First-principles data

crystal  space group  system  functional  remark  result
orthorhombic indium monoselenide  No. 59  -  r2SCAN+rVV10  -  average Bader volume of In 22.6 Å^3; average Bader volume of Se 32.2 Å^3
orthorhombic barium chloroiodide  No. 62  -  r2SCAN+rVV10  -  nearest-neighbour Ba–Cl distance 3.14 Å; nearest-neighbour Ba–I distance 3.58 Å
cubic BaSrZnIn  No. 216  -  DFT (r2SCAN)  -  average Bader charge of Ba 1.06 e; average Bader charge of Sr 1.28 e; average Bader charge of Zn -0.90 e; average Bader charge of In -1.44 e
monoclinic iron phosphate  -  -  r2SCAN+U  -  electron DOS effective mass 24 m0; effective density of states for electrons at T = 300 K 2.9e+21 cm⁻³; gap to the next-higher conduction band in the same spin channel 0.00 eV; mh* 9.3 m0; hole DOS effective mass 12 m0; NV (300 K) 1.1e+21 cm⁻³
hexagonal lithium perrhenate  No. 186  -  DFT (r2SCAN)  -  shear modulus of elasticity 6 GPa; Young's modulus E 17 GPa
monoclinic C7H5N3OS  No. 14  -  r2SCAN+rVV10  -  size of the S NMR quadrupolar coupling CQ 35.5 MHz; max. NQR freq. (S) 19.0 MHz
tetragonal TaNb4Fe4Si4  No. 87  double counting: fixed, bands: pbesol, kelvin: 600  PBEsol+DMFT at 600 K with a fixed double counting, paramagnetic  -  band gap of the paramagnetic state from DMFT 0.0 eV; mass enhancement m*/m from DFT+DMFT 2.04; linear specific-heat coefficient γ (DMFT, per f.u.) 54.1 mJ/(mol K²); largest screened local moment along one axis from paramagnetic DMFT 0.95 μB; maximum instantaneous local moment along a single axis (DMFT) 2.00 μB
monoclinic Zr2Ta3Ge4  No. 14  -  DFT (r2SCAN)  -  average Bader volume of Zr 15.0 Å^3; average Bader volume of Ta 16.0 Å^3; average Bader volume of Ge 19.7 Å^3
Mn3Ge2  R-3m  -  DFT (r2SCAN)  -  N(EF) 0.41 per eV per atom
monoclinic Sr2AuIn3  No. 8  -  r2SCAN+rVV10  -  formation energy -0.66 eV/atom
orthorhombic Fe2Co3Si  No. 65  -  DFT (r2SCAN)  -  Fe 3d projected DOS at the Fermi level (states/eV per Fe atom) 0.37; Co 3d projected DOS at the Fermi level (states/eV per Co atom) 0.15; Si 3p projected DOS at the Fermi level (states/eV per Si atom) 0.17
orthorhombic KCuZrS3  No. 63  sulfur-site fluorine (F_S), 8f site at (0, 0.38, 0.55), most favorable growth conditions for the defect  r2SCAN with HSE06 band edges  further charges may be stable  ΔEf(q = +1) with the Fermi energy at the VBM 0.04 eV
tetragonal DyPaO4  No. 123  -  derived from HSE06, and from the study of self-trapping (r2SCAN, with the carrier's self-interaction removed), with any spin-orbit correction  4f levels left out  calculated bandgap with any SOC correction, minus the depth of the hole polaron level 3.06 eV
MgZr2O5  Cmcm  -  hybrid DFT (HSE06)  -  calculated direct gap Eg^dir 6.17 eV; calculated Eg (with SOC) 6.04 eV
cubic CdIn3SbTe4  No. 205  -  r2SCAN+rVV10  -  volume per atom 33.7 Å³ per atom
(105) tetragonal MgZrN2 surface  No. 141  -  DFT (r2SCAN)  -  surface energy γ 1.62 J m⁻²